Computed values

sodalite-type Ca₄Al₆O₁₃ / Boltzmann equation in r2SCAN / mean width of the phonons, as a share of their frequency, at 300 K by the Boltzmann equation in r2SCAN 1.40 %
wurtzite InN (P63mc), temperature: 300, grain: 20 / Boltzmann equation in r2SCAN+rVV10 / mean width of the phonons, as a share of their frequency, at 300 K by the Boltzmann equation in r2SCAN 0.20 % / share of the lattice thermal conductivity that is tunnelling between modes at 300 K by the Boltzmann equation in r2SCAN 0.00 %